Calculated properties

Formula, Symmetry, Case, Theory, Remark, Result
Bi2Si3O9, P63/m, Pb on Bi's site, r2SCAN with HSE06 band edges, -, number of unpaired electrons per defect of charge +1 0.00; number of unpaired electrons per defect of charge 0 1; number of unpaired electrons per defect of charge -1 0.00
K2TeI6, P21/c, K monovacancy, r2SCAN+rVV10 with HSE06 band edges, further charges may be stable, number of unpaired electrons per defect of charge 0 1; number of unpaired electrons per defect of charge -1 0.00
K2AuP, Cmcm, Au-on-K antisite, r2SCAN+rVV10 with HSE06 band edges, -, number of unpaired electrons per defect of charge 0 0.00; number of unpaired electrons per defect of charge -1 1; number of unpaired electrons per defect of charge -2 0.00
SrBe3O4, P-62c, O self-interstitial, r2SCAN with HSE06 band edges, -, number of unpaired electrons per defect of charge +1 1; number of unpaired electrons per defect of charge 0 0.00; number of unpaired electrons per defect of charge -1 1; number of unpaired electrons per defect of charge -2 0.00